KAuTe [Pmma] by r2SCAN+rVV10 -> cell volume V (Z = 2) 196.9 Å³
tetragonal TiTaNb$_2$Ge$_2$ [#99] by r2SCAN-L -> cell volume V 102.6 Å³, number of atoms in the cell 6
orthorhombic Hf$_3$ZrCN$_3$ [#38] by PET-OMAD-S (machine-learned potential) -> cell volume V 187.0 Å³, number of atoms in the cell 16
triclinic La$_4$In$_3$GaO$_{12}$ [#2] by DFT (r2SCAN) -> cell volume V 271.8 Å³, number of atoms in the cell 20
cubic RbKMg$_2$F$_6$ [#225] by DFT (r2SCAN) -> cell volume V 516.8 Å³, number of formula units Z 4
trigonal PbSi$_5$C$_5$Sn [#156] by rev-vdW-DF2 -> cell volume V 164.1 Å³, number of atoms in the cell 12, volume per atom 13.67 Å³
trigonal ordered Cd$_{0.5}$Zn$_{0.5}$S [#156] by PET-OMat-S (machine-learned potential) -> cell volume V 92.43 Å³, number of atoms in the cell 4
hexagonal KSnPBr$_2$ [#187] by PW91 -> cell volume V 173.4 Å³, number of formula units Z 1
MoReTe4 [P-6m2] by PBE+D3(BJ) -> cell volume V 145.3 Å³, number of atoms in the cell 6, volume per atom 24.21 Å³
monoclinic CaBiF$_7$ [#15] by DFT (r2SCAN) -> cell volume V (36 atoms) 510.8 Å³, volume per atom 14.19 Å³
hexagonal BaMg$_3$Te [#187] by DFT-PBEsol -> cell volume V (5 atoms) 160.4 Å³, volume per atom 32.08 Å³
monoclinic Ag$_8$Hg$_4$CoGe$_3$O$_{16}$ [#5] by DFT (r2SCAN) -> cell volume V (64 atoms) 969.0 Å³
tetragonal Mn$_4$Os$_2$Zn$_2$C [#123] by DFT (r2SCAN) -> cell volume V (9 atoms) 115.5 Å³, volume per atom 12.83 Å³
tetragonal SnSi$_3$Ge$_4$ [#115] by DFT-PBE -> cell volume V 189.9 Å³, number of formula units Z 1, volume per atom 23.74 Å³
monoclinic In$_3$GaP$_2$As$_2$ [#8] by PET-OMAD-S (machine-learned potential) -> cell volume V 406.3 Å³, number of atoms in the cell 16
monoclinic Na$_5$Cu$_3$Au$_2$O$_{10}$ [#12] by r2SCAN+rVV10 -> cell volume V (40 atoms) 480.0 Å³
orthorhombic KLaPtO$_3$ [#59] by DFT (r2SCAN) -> cell volume V 195.4 Å³, number of formula units Z 2
triclinic Ba$_6$Al$_4$(B$_6$O$_{13}$)(B$_6$O$_{14}$)(BO$_3$)$_2$ [#2] by BEEF-vdW -> cell volume V 1489 Å³, number of formula units Z 2, volume per atom 13.06 Å³
hexagonal Sc$_5$AlN$_6$ [#187] by DFT-PBE -> cell volume V 156.5 Å³, number of atoms in the cell 12
monoclinic FePdF$_6$ [#15] by r2SCAN+U -> cell volume V (32 atoms) 581.4 Å³
monoclinic Na$_2$SnZrSe$_2$S$_2$ [#10] by hybrid DFT (HSE06) -> cell volume V (Z = 1) 189.4 Å³
DyNi(SO4)(OH)3 [Pnma] by r2SCAN+U -> cell volume V 517.9 Å³, number of atoms in the cell 52
MgHgTe2 [Pmn21] by DFT (r2SCAN) -> cell volume V (8 atoms) 256.4 Å³, volume per atom 32.05 Å³
O3-NaScO$_2$ [#166] by DFT (r2SCAN) -> cell volume V (hexagonal axes) 139.7 Å³, number of atoms in the cell 12, volume per atom 11.64 Å³
monoclinic Ti$_2$GaGe$_3$ [#6] by MACE-MPA-0 (machine-learned potential) -> cell volume V (6 atoms) 95.73 Å³, volume per atom 15.95 Å³
chalcopyrite ZnSiP2 [I-42d] by PET-OMAD-S (machine-learned potential) -> cell volume V (16 atoms) 299.5 Å³
monoclinic AlS [#12] by rev-vdW-DF2 -> cell volume V 525.8 Å³, number of atoms in the cell 24, volume per atom 21.91 Å³
monoclinic GeSi$_5$N$_8$ [#6] by PET-OMAD-S (machine-learned potential) -> cell volume V 151.0 Å³, number of formula units Z 1
tetragonal ThPaSbN$_2$ [#107] by DFT (r2SCAN) -> cell volume V (10 atoms) 202.7 Å³
trigonal GaB$_3$N$_2$P$_2$ [#156] by PBE+D3(BJ) -> cell volume V (Z = 1) 90.87 Å³
PtAg2Zn [P4/mmm] by DFT (r2SCAN) -> cell volume V (4 atoms) 62.72 Å³
millerite (NiS) [R3m] by DFT (LDA) -> cell volume V (hexagonal axes) 229.9 Å³, number of formula units Z 9